First-principles data

Formula  Space group  Theory  Result
GaPdSc  No. 189  r²SCAN  mean density of states in a window of roughly ±0.2 eV centred on E_F 0.568 states/eV per atom
CdNi6V  No. 123  GGA-PBEsol  mean density of states in a window of roughly ±0.2 eV centred on E_F 0.919 states/eV per atom; shear modulus (VRH average) 87.78 GPa; E_Hill 230.3 GPa; elastic tensor component C11 276.1 GPa; elastic tensor component C12 173.9 GPa; elastic tensor component C13 165.7 GPa